Computed values

hybrid DFT (HSE06) predicts that AgBi5Ta4O18 (space group Pmc21) has a total spin moment of 0.00 μB/formula unit. DFT (r2SCAN) gives Sc₄TbS₅ (space group P6₃/mmc, No. 194) (remark: 4f moments left out) a total spin moment of 0.00 μB/formula unit. DFT-PBEsol predicts that SrCoCO2 (space group P4/mmm) (remark: another spin order may be lower) has a total spin moment of 0.76 μB/formula unit. DFT-PBEsol gives Mo₂V₂O₇ (space group C2/m, No. 12) (remark: another spin order may be lower) a total spin moment of 4.05 μB/formula unit. rVV10 predicts that MoSnZr₂Te₈ (space group P2/m, No. 10) (remark: not the ground state) has a total spin moment of 0.86 μB/formula unit. r2SCAN+rVV10 predicts that UK₂As₂Se₆ (space group P-1, No. 2) has a total spin moment of 0.00 μB/formula unit. DFT (r2SCAN) gives Ca₂K₃SbO₆ (space group C2/m, No. 12) a total spin moment of 0.00 μB/formula unit. r2SCAN+rVV10 predicts that BiAg₂YSe₄ (space group P3m1, No. 156) has a total spin moment of 0.00 μB/formula unit. DFT (r2SCAN) predicts that Ti4Fe2Ru7Al (space group R-3m) has a total spin moment of 0.00 μB/formula unit. DFT (r2SCAN) predicts that TaYO₄ (space group Cmc2₁, No. 36) has a total spin moment of 0.00 μB/formula unit. DFT (r2SCAN) gives Ni₄Fe₅Si₃ (space group Imm2, No. 44) (remark: another spin order may be lower) a total spin moment of 14.16 μB/formula unit. DFT (r2SCAN) gives AgIr₃Y₄ (space group P4/mmm, No. 123) a total spin moment of 0.00 μB/formula unit. r2SCAN+rVV10 gives Na3Mn2OsH9 (space group R32) a total spin moment of 0.00 μB/formula unit. r2SCAN0 gives C15 LuFe2 (space group Fd-3m) a total spin moment of 4.49 μB/formula unit. DFT-PBEsol predicts that VTi₂HfO₈ (space group Pm, No. 6) (remark: another spin order may be lower) has a total spin moment of 1.00 μB/formula unit. DFT (r2SCAN) gives Fe2NiIrGe8 (space group Immm) (remark: another spin order may be lower) a total spin moment of 1.68 μB/formula unit.